Computed values

Within LDA, PbFCl-type lanthanum fluoroselenide in P4/nmm is found to have a bulk modulus of 99 GPa.
a TaAg3Te2Se2(110) slab in Cmm2 (a half-occupied layer of Ag termination above Te, from the bulk band edges) was studied in HSE06, where its surface ionization energy equals 4.62 eV.
Within a thermal average over PBEsol's bands (fitted to HSE06's, with spin-orbit coupling), CuZn2AlTe4 in I-4 (carriers: electrons) is found to have an electrons' conductivity mass on HSE06's bands of 0.155 mₑ.
PdAg2Sr in Cmcm was studied in PBEsol, where its density of states within about 0.2 eV of the Fermi level equals 0.331 states/eV per atom.
Within r²SCAN, SnAgMgSc in Pmmm is found to have an electrons per atom (filled shells, Sn 5p) of 3.6 and a band centre from the Fermi level (filled shells, Sn 5p) of -2.62 eV.
A defect pair of fluorine substituting for sulfur and rhenium substituting for molybdenum (F_S–Re_Mo) in 2H-moly disulfide in P63/mmc was studied in r²SCAN, where its transition level above valence band (+1/0) equals 0.16 eV and its transition level above valence band (0/-1) equals 1.13 eV.
Within r2SCAN with HSE06 band edges, Sn on As's site in FeSi4As4 in P1 (site 1a at 0.33 0.23 0.77) is found to have a unpaired electrons (charge 0) of 1 and a unpaired electrons (charge -1) of 0.00.
Within HSE06 + SOC, CoAsS in Pmn21 is found to have a undoped conductivity over relaxation time (600 K) of 0.0027 ×10¹⁸ per Ω m s and a undoped conductivity over relaxation time (900 K) of 0.070 ×10¹⁸ per Ω m s.